First-principles data

Within r2SCAN, hexagonal Ce3NiPt2In3 (space group P-62m, #189) is found to have an occupation n_5d per Ce atom of 2.2, a cerium 5d band centre (filled states only, Fermi level at zero) of -2.54 eV, an occupation n_4f per Ce atom of 1.2, a cerium 4f band centre (filled states only, Fermi level at zero) of -0.27 eV, an occupation n_3d per Ni atom of 8.9 and a nickel 3d band centre (filled states only, Fermi level at zero) of -1.60 eV.
monoclinic RbIr3O6 (space group C2/m, #12) was studied in PBEsol, where its formation energy per atom equals -0.89 eV/atom.
Holes in monoclinic SrCa5Se6 (space group C2/m, #12) was studied in HSE06 + SOC, where its 900 K Seebeck coefficient when doped to 1e+18 carriers per cubic centimeter equals 633 uV/K, its 900 K Seebeck coefficient when doped to 1e+19 carriers per cubic centimeter equals 435 uV/K, its 900 K Seebeck coefficient when doped to 1e+20 carriers per cubic centimeter equals 244 uV/K and its 900 K Seebeck coefficient when doped to 1e+21 carriers per cubic centimeter equals 98 uV/K.
monoclinic RbVTe2 (space group C2/c, #15) was studied in r²SCAN+rVV10, where its cell volume per atom equals 36.4 A^3/atom.
tetragonal GeO2 (space group I4_1/amd, #141) was studied in HSE06, where its calculated band gap equals 4.49 eV. In experiments on GeO2 (rutile, P42/mnm), the band gap is 4.68 eV.
orthorhombic Sr4AlMoO8 (space group Cmmm, #65) was studied in r²SCAN+U (remark: has imaginary modes; without LO-TO splitting), where its highest-frequency Γ mode without LO–TO splitting equals 835 cm^-1.
Within r²SCAN+U+rVV10, hexagonal Bi3NiO6 (space group P6_3/mcm, #193) (remark: the magnetic order is undecided) is found to have a largest local moment of 1.67 μB, a magnetization of 0.18 T, an absolute spin polarisation at the Fermi level of 40 % and a min(E_non-FM) − EFM of 3 meV per magnetic atom.
monoclinic La3Ir3Si (space group C2/m, #12) was studied in r2SCAN, where its principal EFG component Vzz at the Si site equals 2.36 ×10²¹ V/m² and its EFG asymmetry (Si) equals 0.43.
Within r²SCAN+rVV10 with HSE06 band edges, a Sr(111)/tetragonal zirconia-type ZrO2(101) stack is found to have a ΦBn of 0.51 eV.
Within r2SCAN, hexagonal Ca2AuCuP2 (space group P-6m2, #187) (biaxially strained by +0.5% in the (10-10) plane) is found to have a cell volume per atom of 19.8 A^3/atom.
orthorhombic K3GdP2 (space group Ibam, #72) was studied in HSE06, where its calculated min. direct gap equals 1.73 eV.
Within r2SCAN, trigonal CaAgAlF6 (space group P-31c, #163) (remark: has imaginary modes) is found to have a min. phonon freq. (imag. as negative) of -29 cm^-1, a highest phonon frequency ω_max of 663 cm^-1 and a highest long-wavelength LO phonon frequency ωLO of 663 cm^-1.
Ca4Sb2O9 (space group P-3c1) was studied in HSE06, where its calculated band gap equals 4.87 eV.
a film of LuNb on a-SiO2 was studied in r²SCAN with HSE06 band edges (remark: a learned potential made the glass; doubtful), where its ΦBp equals 6.004 eV.
Within r²SCAN shifted to the HSE06 gap, rhombohedral NaPaN2 (space group R-3m, #166) is found to have a RI (long-wavelength limit) of 2.40, an electronic dielectric constant of 5.76, a refractive index n (λ = 589 nm) of 2.51, a zero-frequency electronic birefringence Δn(0) of 0.397, an optical anisotropy Δn (589 nm) of 0.449 and a Vd of 16.
Within r2SCAN, trigonal SrGe2Te3 (space group P-3m1, #164) (remark: doubtful) is found to have an average electronic part of the relative permittivity of 17.61 and an orientationally averaged refractive index in the long-wavelength limit of 4.196.
The Gd_{Sn} defect in orthorhombic SnO (space group Pmn2_1, #31) was studied in r²SCAN+rVV10 with HSE06 band edges (remark: further charges may be stable; 4f levels left out), where its (+/0) thermodynamic transition level above the valence band edge equals 2.04 eV and its (+/0) thermodynamic transition level below the conduction band edge equals 0.04 eV.
monoclinic LaTiSiO4N (space group Cc, #9) was studied in r²SCAN+rVV10, where its calculated min. direct gap equals 3.39 eV.
Within r2SCAN, a film of crystalline NbTi on a-Al2O3 (remark: a learned potential made the glass; this method failed its lab check) is found to have an EWF of 3.916 eV.
monoclinic Sn5Te6 (space group C2/m, #12) was studied in r²SCAN+rVV10, where its wavelength of the reflectance dip equals 510 nm and its reflectance at the dip equals 55 %.
Within Boltzmann equation in r²SCAN, with Cd's mass set to 200.6, orthorhombic Cd2ZnS3 (space group Cmc2_1, #36) (temperature: 300, mass of: Cd, mass: 200.6) is found to have a share of κ_lat due to interband phonon tunnelling at 300 K (r2SCAN, Boltzmann equation, mass substitution on one element) of 1.27 %, a four-phonon contribution to the total scattering rate of heat-carrying phonons at 300 K with one element's mass modified (BTE, r2SCAN) of 17.5 %, a mean free path Λ50 at which the normalized cumulative κ_lat reaches 0.5 (r²SCAN BTE, one element's mass modified, T = 300 K) of 204.4 nm, an a-axis lattice thermal conductivity κ_lat at 300 K with mass substitution on one element (r2SCAN, phonon BTE) of 5.30 W/(m K), a r2SCAN lattice thermal conductivity κ_lat in the b direction at 300 K from the Boltzmann transport equation with one element's mass altered of 5.58 W/(m K) and a phonon thermal conductivity in the c direction at 300 K from the BTE with r2SCAN force constants and one element assigned a different mass of 6.08 W/(m K).
tetragonal MnAgIn2Te4 (space group I-42m, #121) was studied in PBEsol, where its polycrystalline shear wave velocity equals 1.331 km/s and its Debye temperature from elastic wave velocities equals 139.5 K.
Within r²SCAN+U, tetragonal Ba24Mn7GeO40 (space group I-4m2, #119) is found to have a cell volume per atom of 17.3 A^3/atom.
The C_{i} defect in beta-Ga2O3 was studied in HSE06 (remark: further charges may be stable), where its (4+/2+) thermodynamic transition level above the valence band edge equals 2.20 eV, its (4+/2+) thermodynamic transition level below the conduction band edge equals 2.01 eV, its (2+/0) thermodynamic transition level above the valence band edge equals 3.38 eV and its (2+/0) thermodynamic transition level below the conduction band edge equals 0.83 eV.
Within r²SCAN+rVV10, K4LiPa3Se8 (space group R-3m) is found to have a mean Bader atomic volume of potassium of 21.3 Å³, a mean Bader atomic volume of lithium of 4.3 Å³, a mean Bader atomic volume of protactinium of 21.8 Å³ and a mean Bader atomic volume of selenium of 38.6 Å³.
RbHgInF6 (space group P312) was studied in HSE06+BSE, where its binding energy of the lowest zero-momentum exciton equals 2.079 eV, its photon energy of the first optically allowed exciton resonance equals 2.929 eV and its n(589 nm) with excitonic effects equals 1.575.
The (100) surface of Y5SiSe5 (space group C2/m) (6.1 Å film) was studied in LDA, where its near-Fermi-level density of states (DOS, window half-width ≈ 0.2 eV) equals 0.333 states/eV per atom.
a hexagonal ZrAgAl(11-20) slab (space group P6_3/mmc, #194) (6.8-Å-thick slab) was studied in PBEsol, where its γ_surf equals 1.66 J m-2.
C54-TiSi2 ([100] axis strained uniaxially by -1.2%) was studied in PBEsol, where its minimum optical phonon frequency ω_min at the Γ point (imaginary modes negative) equals 194.6 cm^-1.
Within PBEsol, monoclinic HgCd3SeTe3 (space group Cm, #8) is found to have a minimum optical phonon frequency ω_min at the Γ point (imaginary modes negative) of 23.98 cm^-1.
Within r²SCAN+rVV10, rhombohedral SrHfS3 (space group R-3, #148) is found to have a me* of 1.10 m₀.
Within WC, a trigonal MgYCuP2(11-20) slab (space group P3m1, #156) (12.0-Å-thick slab) (remark: doubtful: it includes the strain energy of another functional's geometry) is found to have a γ_surf of 1.24 J m-2.